orthorhombic Rb2Se3 [Cmc21], conduction electrons
functional: HSE06 + SOC
thermopower at room temperature for a doping level of 1e+18 cm⁻³: -464 μV K⁻¹
thermopower at room temperature for a doping level of 1e+19 cm⁻³: -269 μV K⁻¹
thermopower at room temperature for a doping level of 1e+20 cm⁻³: -104 μV K⁻¹
thermopower at room temperature for a doping level of 1e+21 cm⁻³: -18 μV K⁻¹